1. VMnGa$_2$ (#123): r²SCAN electrons per atom (filled shells, V 3d) 4.0, band centre from the Fermi level (filled shells, V 3d) -1.79 eV, electrons per atom (filled shells, Mn 3d) 5.6, band centre from the Fermi level (filled shells, Mn 3d) -2.89 eV, electrons per atom (filled shells, Ga 4s) 1.1, band centre from the Fermi level (filled shells, Ga 4s) -7.31 eV
2. W$_2$IrB$_2$ (#71): r²SCAN net moment 0.00 μB/atom
3. Ce$_2$H$_2$IBr$_3$ (#156): r²SCAN+rVV10 volume 25.7 Å³/atom
4. YPt$_4$GaAl$_2$ (#166): r²SCAN interband ε2 (3 eV) 7.6, interband ε2 (5 eV) 7.1
5. CrBr$_3$ (#148): GGA-PBE (remark: the highest polar mode's) TO phonon at Γ 290 cm⁻¹
6. BaSrSn$_2$N$_4$ (#82): AM05 calculated smallest direct gap 1.277 eV
7. MgHg$_4$Se$_5$ (#119): HSE06 with spin–orbit coupling undoped carriers of each sign (300 K) 4.3e+15 per cm³, undoped carriers of each sign (600 K) 3.3e+17 per cm³, undoped carriers of each sign (900 K) 1.9e+18 per cm³
8. Cu$_2$ZnSiTe$_3$S (#8): r²SCAN (remark: signs depend on the cell's orientation) ions' part of the Pockels coefficient (r42) -0.42 pm/V, ions' part of the Pockels coefficient (r23) 0.26 pm/V, ions' part of the Pockels coefficient (r13) 0.08 pm/V, ions' part of the Pockels coefficient (r51) -0.52 pm/V, ions' part of the Pockels coefficient (r33) -0.01 pm/V, ions' part of the Pockels coefficient (r53) 0.38 pm/V
9. In$_2$AsP (001)/C$_{49}$-TiSi$_2$ interface: r²SCAN with HSE06 band edges (remark: this method failed a lab check: a barrier's change between two contacts on one III–V crystal; this method failed a lab check: a barrier's change between two nitrides or other such compounds on Si or Ge) electron barrier -0.02 eV, hole barrier 0.78 eV
10. Ag2AlBSe4 (I-4): r²SCAN electron density of states mass 0.16 m_e, effective density of conduction states at 300 K 1.6e+18 per cm³, distance to the next conduction band 0.64 eV, hole mass 0.98 m_e, hole density of states mass 2.4 m_e, effective density of valence states at 300 K 9.2e+19 per cm³
11. CuNbO$_3$ (#14), substitutional N impurity at the O site, site 4e at 0.05 0.06 0.81, in the growth that favours it most: r²SCAN with HSE06 band edges formation energy with Fermi level in mid gap 2.86 eV
12. RbBrCl2 (R-3m), +1% biaxial strain in the (0001) plane: rSCAN mean electron mass 1.07 m_e
13. Na2TlAgCl6 (R3): r²SCAN+rVV10 energy above hull 0.0 meV/atom, cohesive energy 2.94 eV/atom, density 3.86 g/cm³, formation energy with spin-orbit coupling -1.361 eV/atom
14. BaPdS$_2$ (#63), S vacancy: r²SCAN+rVV10 with HSE06 band edges (remark: further charges may be stable) zero phonon line (electron capture at charge +1) 0.63 eV, relaxation energy (electron capture at charge +1) 0.33 eV, mean phonon energy (electron capture at charge +1) 25 meV, lower bound on the Huang Rhys factor (electron capture at charge +1) 13.2, classical barrier to nonradiative capture (electron capture at charge +1) 0.07 eV
15. W$_2$S$_2$SeTe (#156), substitutional Po impurity at the Te site (site 1 of 2), 1 in 8: r²SCAN+rVV10 calculated gap between filled and empty levels 0.000 eV
16. PdPt2P6 (Pbca): r²SCAN+rVV10 energy of formation -0.68 eV/atom
17. Pb$_2$SnS$_2$Te (#156): TASK mean electron mass 0.18 m_e
18. Ca3Zn8Al3 (Immm): r²SCAN width of hyperbolic range 0.00 eV, mean interband ε2 from 800 to 2500 nm 55
19. Sc2PdGa8 (P4/mmm): r²SCAN (remark: metallic, and in good metals electrons carry most of the heat) bulk over shear modulus 2.33, longitudinal sound speed 4.60 km/s, transverse sound speed 2.40 km/s, mean sound speed 2.69 km/s, Debye temperature 311 K, minimum lattice thermal conductivity 0.79 W/(m K)
20. amorphous Te-Sb (37 at.% Sb, balance Te): r²SCAN+rVV10 (remark: a learned potential made the glass) density 5.90 g/cm³
21. Ba2AgAu4Ge3 (P-4m2): r²SCAN states at Fermi level with spin-orbit coupling 0.40 per eV per atom
22. YSc$_3$O (#14), (001) surface plane, outermost layer 0.5 Y (out of YSc), subsurface Y$_{0.5}$Sc (out of YSc), Sc$_2$O, Sc$_2$O, YSc, YSc and Sc$_2$O: r²SCAN outer atoms move out from slab middle (Y) -0.11 Å
23. Li$_3$NiO$_2$ (#136): GGA-PBEsol density of states within about 0.4 eV of the Fermi level 0.445 states/eV per atom, spin polarisation near the Fermi level -95.95 %, largest spin moment on one atom 0.761 μB
24. La$_6$GeSb$_5$ (#12): r²SCAN+rVV10 bulk modulus 57 GPa